Crystal  Symmetry  Case  expt.  Method  Remark  Result
trigonal ZrMgSb2  P-3m1  Sb-121 Mossbauer data  -  r2SCAN+rVV10  -  Sb IS vs. InSb 0.99 mm/s; Mössbauer quadrupole coupling of antimony 1.17 mm/s; EFG tensor eigenvalue Vzz for Sb -2.68 ×10²¹ V/m²; electric field gradient asymmetry η at the antimony nucleus 0.00
monoclinic SnHgAg2Te2S2  C2  n-type carriers  -  r2SCAN + SOC  The undoped crystal's own electrons and holes change the coefficient by 10 μV/K or more up to 10¹⁸ per cm³ at 600 K and up to 10¹⁹ at 900 K, and the second set's often at heavier doping and lower temperature too. Those values hang on the gap, and on giving electrons and holes the same relaxation time. r2SCAN usually makes a gap too narrow. HSE06 gives these bands a gap of 0.58 eV  Seebeck coefficient at 600 K and a carrier concentration of 1e+18 cm⁻³ -146 μV/K; Seebeck coefficient at 600 K and a carrier concentration of 1e+19 cm⁻³ -119 μV/K; Seebeck coefficient at 600 K and a carrier concentration of 1e+20 cm⁻³ -85 μV/K
trigonal Ir2ScO6  P-31m  -  -  DFT (r2SCAN)  -  elastic constant C11 256 GPa; elastic constant C12 186 GPa; elastic constant C13 158 GPa; elastic constant C33 196 GPa; elastic constant C44 97.2 GPa; elastic constant C15 -16.3 GPa
rhombohedral Ni3Li2SbO8  R-3  -  -  r2SCAN+U  -  cell volume per atom 10.2 Å³ per atom
tetragonal AlPd6Zr  P4/mmm  -  -  DFT (r2SCAN)  metallic, and in good metals electrons carry most of the heat  K/μ 2.49; longitudinal wave velocity 5.23 km s⁻¹; S-wave velocity VS 2.67 km s⁻¹; average sound speed v_avg 2.99 km s⁻¹; Debye temperature (ΘD) 359 K; κL,min 0.96 W/m-K
RbOH  P21/m  -  density 3.203 g/cm³ (284 K)  DFT (r2SCAN)  -  formation energy relative to the convex hull 16 meV/atom; cohesive energy (E_coh) 3.37 eV per atom; volumetric mass density 3.38 g/cm3
rhombohedral SnAlGa2  R-3m  -  -  DFT (r2SCAN)  -  elastic constant C11 75.7 GPa; elastic constant C12 46.3 GPa; elastic constant C13 39.5 GPa; elastic constant C33 126 GPa; elastic constant C44 30.6 GPa; elastic constant C14 0.9 GPa
Gd5Y3O12  I212121  (011) surface  -  DFT (r2SCAN)  -  specific surface energy 1.27 J/m²
monoclinic CoHfSc  C2/m  -  -  r2SCAN + SOC  -  magnetocrystalline anisotropy constant 0.62 MJ/m³; magnetocrystalline energy 0.22 meV per magnetic atom
hexagonal Nb3MnS6  P6_322  -  -  DFT (r2SCAN)  -  elastic constant C11 199 GPa; elastic constant C12 56.9 GPa; elastic constant C13 28.4 GPa; elastic constant C33 99.8 GPa; elastic constant C44 37.3 GPa
orthorhombic V4MgO10  Amm2  -  -  r2SCAN+U  -  shear modulus of elasticity 24 GPa; Young's modulus 65 GPa
tetragonal GaNi5B  P4/mmm  -  -  DFT (r2SCAN)  -  optical absorption per unit volume of a small spherical particle in water between 400 and 700 nm 15 μm²/μm³; optical absorption per unit volume of a small spherical particle in water between 700 and 1350 nm 4.3 μm²/μm³
rhombohedral PtFe4  R-3m  -  -  DFT (r2SCAN)  -  maximum on-site magnetic moment 3.05 μB; net magnetization 2.22 T; abs(P(EF)) 46 %; ferromagnetic stabilization energy relative to the lowest competing magnetic order 135 meV per magnetic atom
orthorhombic Ga3IrScY2Ge2  Amm2  -  -  DFT (r2SCAN)  -  EFG tensor eigenvalue Vzz for Ge -10.5 ×10²¹ V/m²; electric field gradient asymmetry η at the germanium nucleus 0.14; modulus of the germanium nuclear quadrupole coupling e²Qq/h 49.7 MHz; highest-frequency Ge NQR line 8.28 MHz
SnSTe  F-43m  on the lattice of ReSTe  -  DFT (r2SCAN)  -  bulk modulus B0 122 GPa
α-quartz silicon dioxide  P3_221  As-on-Si substitution neighboring a Mg-on-Si substitution  -  hybrid DFT (HSE06)  the host may rearrange around As_Si–Mg_Si(+1)  total spin moment for q = +1 0 μB